Formula; Space group; Case; Theory; a-axis lattice thermal conductivity of a single 100 nm grain [W/(m K)]; b-axis lattice thermal conductivity of a single 100 nm grain [W/(m K)]; c-axis lattice thermal conductivity of a single 100 nm grain [W/(m K)]
monoclinic barium strontium telluride Ba5SrTe6; C2/m, monoclinic; at a temperature of 600 K; r2SCAN+rVV10; 2.3; 2.1; 2.2
Sr2MnAsO6; I4/m; at 300 K; r2SCAN+U; 4.7; 4.7; 3.0
NiCo(TeO3)2; C2; at 300 K; r2SCAN+U; 2.5; 1.2; 2.0
YMgInS4; Imma; at 600 K; r²SCAN; 2.0; 2.1; 1.7
Gd5O4(SeO3)2Br3; C2/m; at 300 K; r²SCAN; 0.96; 1.3; 0.47
trigonal Mn1 O6 Pd1 Te1; P-31c, trigonal; at a temperature of 300 K; r2SCAN+U; 9.6; 9.6; 3.7
CdCl2-type NiCl2; -; at a temperature of 600 K; r2SCAN+U+rVV10; 6.0; 6.0; 0.53
tetragonal gallium sulfide Ga2S3; I41md, tetragonal; at a temperature of 300 K; r2SCAN+rVV10; 3.1; 3.1; 2.2
orthorhombic N14 P8 Sr1; Cmcm, orthorhombic; at a temperature of 600 K; r²SCAN; 9.6; 11; 2.1
tetragonal thallium europium molybdenum oxide TlEuMo2O8; P4/nnc, tetragonal; at a temperature of 300 K; r²SCAN; 0.93; 0.93; 1.1
orthorhombic calcium bismuth sulfide CaBi2S4; Pnma, orthorhombic; at a temperature of 300 K; r2SCAN+rVV10; 0.91; 2.0; 0.77
rhombohedral ordered CaSn0.75Ge0.25N2; R-3m, rhombohedral; at a temperature of 300 K; r²SCAN; 3.4; 3.4; 2.2
tetragonal magnesium phosphide MgP2; P43212, tetragonal; at a temperature of 600 K; r²SCAN; 3.4; 3.4; 2.1
CaAlAsO; P63mc; at 300 K; r²SCAN; 7.2; 7.2; 4.1
RbAgThSe3; Cmcm; at 300 K; r2SCAN+rVV10; 1.7; 0.42; 1.4
monoclinic Cl1 N3 Pa2; C2/m, monoclinic; at a temperature of 300 K; r2SCAN+rVV10; 0.67; 6.7; 4.7
Zn2SnGeP4; I-4; at 600 K; r²SCAN; 6.1; 6.1; 5.6
monoclinic Mn1 O6 Pt1 Sb1; C2/c, monoclinic; at a temperature of 300 K; r2SCAN+U; 9.5; 9.5; 4.7
monoclinic Mg3 Se1 Te2; Cc, monoclinic; at a temperature of 300 K; r2SCAN+rVV10; 4.2; 3.7; 4.3